Within r²SCAN, cubic sodium tetraselenophosphate [I-43m] is found to have an electrons per atom (filled shells, P 3p) of 3.0, an electrons per atom (filled shells, Se 4p) of 4.7 and a band centre from the valence band top (filled shells, Se 4p) of -2.03 eV.

SrNbO3 [Pnma] was studied in r²SCAN, where its rms displacement at 298 K (O, a) equals 0.087 Å, its rms displacement at 298 K (O, b) equals 0.087 Å and its rms displacement at 298 K (O, c) equals 0.085 Å.

Within r2SCAN+rVV10, Rb2AgTaTe4 [Fddd] is found to have an energy above hull of 0.0 meV/atom, a cohesive energy of 3.65 eV/atom, a density of 5.37 g/cm³ and a formation energy with spin-orbit coupling of -0.745 eV/atom.

Zr2Zn3Ga3 [Pmmm] was studied in r²SCAN, where its field gradient Vzz (Zr) equals -0.45 ×10²¹ V/m², its field gradient's asymmetry (Zr) equals 0.73, its quadrupole coupling size (Zr) equals 1.91 MHz and its highest NQR line (Zr) equals 0.528 MHz.